Formula; Symmetry; Case; Theory; Remark; Result; measured
sodium terbium plutonium sulfide (Na₄Tb₃PuS₈); R3̄m; -; r²SCAN; -; μ_net without 4f moments 0.00 μB per formula unit; -
magnesium manganese fluoride (MgMnF₆); R3̄; -; r2SCAN+U shifted to the HSE06 gap; -; "long-wavelength refractive index 1.59; high-frequency dielectric constant 2.52; index of refraction at 589 nm 1.61; birefringence in the long-wavelength limit 0.005; refractive-index anisotropy at 589 nm 0.006; Abbe's number 35"; -
AuAlSe2; R-3m; -; HSE; -; calculated E_g (direct) 2.620 eV; -
alpha-cristobalite GeO2; P41212; -; HSE; -; lowest zone-center optical phonon frequency (negative if imaginary) 61.66 cm-1; -
CaPtH6; F-43m; -; r²SCAN; -; decomposition energy ΔE_d (compound minus competing phases) -30 meV/atom; -
ordered Mg₀.₅Zn₀.₅S; R3m; temperature: 300; Boltzmann equation in PET-MAD, on a structure that the potential relaxed and DFT didn't; -; "off-diagonal fraction κ_OD/κ_L at room temperature (phonon Boltzmann transport, MLFF) 0.80 %; relative contribution of four-phonon processes to the scattering of heat-carrying modes at room temperature, from the Boltzmann transport equation with a machine-learned potential 8.5 %; phonon mean-free-path at a normalised accumulated thermal conductivity of 0.5 at room temperature (Peierls–Boltzmann equation, ML interatomic potential) 111.1 nm; MLIP lattice thermal conductivity in the a direction at room temperature from the phonon BTE 19.80 W/m-K; MLIP-BTE κ_l ∥ b at room temperature 19.80 W/m-K; lattice thermal conductivity along the c axis at room temperature (BTE, MLIP) 15.69 W/m-K"; -
As3Se4; R-3m; sheet, 1 layer; vdW-DF3-opt1; -; cleaving energy 0.4 J m-2; -
chalcopyrite BeGeN₂(110) slab; -; -; r²SCAN; -; surface ionisation energy 6.2 eV; -
a-O₀.₅₇₁₄In₀.₁₄₂₉Ga₀.₁₄₂₉Zn₀.₁₄₂₉; -; O interstitial, arithmetic mean over sites; HSE; "this method failed its lab check; a learned potential made the glass"; "effective Hubbard U in charge state 0 1.01 eV; effective Hubbard U in charge state -1 -0.66 eV"; -
Mg2Ir2Si; C2/c; -; r²SCAN; -; resistivity–mean free path product along the worst axis 77.6 ×10⁻¹⁶ Ω m²; -
ruthenium boride (Ru₂B₃); P6₃/mmc; -; r²SCAN; -; bulk modulus B_0 317 GPa; -
CuInO3; R3m; -; r²SCAN; -; calculated bandgap 0.0 eV; -
YTaRh2; P4/mmm; -; r²SCAN; -; "reflectance at 450 nm 47 %; reflectance at 550 nm 48 %; reflectance at 633 nm 50 %; reflectance at 650 nm 50 %"; -
Am1 Li2 O4 Si1; I4̄2m; -; HSE; -; calculated bandgap 2.1 eV; -
silver iron fluoride (Ag₃FeF₈); P1; (110) facet, 2 F termination above F and F, from the bulk band edges; HSE; -; surface ionisation energy 9.8 eV; -
yttrium silver telluride (Y₅AgTe₄); I4/m; -; r2SCAN+rVV10; -; bulk modulus B_0 64 GPa; -
intermetallic Hf₈RhCu₃; P4/mmm; -; r²SCAN; -; resistivity–mean free path product along the worst axis 71.2 ×10⁻¹⁶ Ω m²; -
θ-TaN(0001) slab; P6̄m2; half a plane of N termination above Ta; r²SCAN; -; vacuum work function 5.6 eV; TaN (phase not stated): work function 4.3 eV (film, approximate, gate metal)
copper zinc tin sulfide (Cu₂ZnSnS₄); I4̄2m; -; r²SCAN; -; "average on-site harmonic force constant for copper 62 N/m; average on-site harmonic force constant for zinc 101 N/m; average on-site harmonic force constant for tin 206 N/m; average on-site harmonic force constant for sulfur 147 N/m"; -
B1 O5 Si1 Y1; P3₁21; -; r²SCAN; -; "energy above the hull (EAH) 35 meV/atom; cohesive energy of the solid 6.86 eV atom⁻¹; calculated density 4.13 g/cm^3"; -
C14H8Cl2N4O2; C2/m; -; r2SCAN+rVV10; -; "energy above the hull (EAH) 343 meV/atom; cohesive energy of the solid 5.22 eV atom⁻¹; calculated density 1.65 g/cm^3"; -
a-Ge₁₉Se₃₄Te₄₇; -; -; r2SCAN+rVV10; "a learned potential made the glass; this method failed its lab check; its conductivities tend to be low"; "Allen–Feldman (AF) thermal conductivity at room temperature 0.131 W/m-K; α(300 K) 0.109 mm²/s"; -
B1 Li3 O8 P2; P1̄; free carriers (electrons); r2SCAN + spin-orbit coupling; -; "maximum power factor divided by relaxation time at room temperature 3.3 ×10¹⁰ W/(m K² s); maximum power factor divided by relaxation time at 600 K 9.1 ×10¹⁰ W/(m K² s); maximum power factor divided by relaxation time at 900 K 16 ×10¹⁰ W/(m K² s)"; -
Sr6Y2Al4O15; C2; Mg on Y's site, in the growth that favours it most; r2SCAN with HSE06 band edges; -; "energy of formation for net charge +1 with the electron chemical potential at the VBM 0.94 eV; energy of formation for net charge 0 with the electron chemical potential at the VBM 1.12 eV; energy of formation for net charge -1 with the electron chemical potential at the VBM 2.44 eV"; -
ilmenite-type ZnMnO₃(0001) slab; -; slab: large; the study of adsorption in HSE06+D4 (starting from r2SCAN's structures); -; "H₂O adsorption energy (HSE06+D4) -0.81 eV; NH₃ adsorption energy (HSE06+D4) -0.93 eV; adsorption energy of H₂O relative to that of NH₃ at the HSE06-D4 level 0.12 eV"; -
sodium yttrium rhenium nitride (Na₂YReN₄); I2₁2₁2₁; -; r2SCAN + spin-orbit coupling; -; bandgap (r2SCAN, SOC included) 1.89 eV; -
Ho-211 (BaHo₂CuO₅); -; -; r²SCAN; -; "phonon free energy at 50 K 52 meV/atom; phonon free energy at 100 K 50 meV/atom; phonon free energy at 200 K 38 meV/atom; phonon free energy at 298 K 17 meV/atom; phonon free energy at 600 K -86 meV/atom; phonon free energy at 1000 K -279 meV/atom"; -
As4 Ba4 Ge1; P4₂/nmc; -; r2SCAN+rVV10; -; "main component V_zz of the EFG tensor at Ba -5.26 ×10²¹ V/m²; EFG asymmetry parameter η at the Ba site 0.83; magnitude of e²qQ/h at the Ba site 30.0 MHz; Ba NQR frequency ν_NQR (highest line) 16.6 MHz; main component V_zz of the EFG tensor at Ge 0.178 ×10²¹ V/m²; EFG asymmetry parameter η at the Ge site 0.00"; -
potassium zinc telluride (K₂ZnTe₂); Ibam; temperature: 300 K; r2SCAN+rVV10; -; "κ-weighted median phonon group velocity for transport along the most conductive direction 1.2 km s⁻¹; median phonon scattering time for heat-carrying modes in the direction of best heat conduction 7.2 ps"; -
C₆H₄O₄N₂·2H₂O; P1̄; -; r2SCAN+rVV10; -; splitting of the top two valence bands 0.52 eV; -
CsTl2UBr6; P21/c; -; r2SCAN+U; -; "mean Bader effective charge Q_B of Cs 0.87 e; mean Bader effective charge Q_B of Tl 0.71 e; mean Bader effective charge Q_B of U 2.02 e; mean Bader effective charge Q_B of Br -0.72 e"; -
calcium nickel germanide (CaNi₂Ge₂); I4/mmm; -; r²SCAN; -; "Fermi velocity v_F (rms) 0.55 ×10⁶ m/s; logarithmic moment ω_ln of the Eliashberg function 13 meV; ħω̄_2 17 meV; electron-phonon coupling constant λ times mean square phonon energy 130 meV²; energy below which phonons contribute 50% of the EPC constant λ 13 meV; highest phonon energy ħω_max 32 meV"; -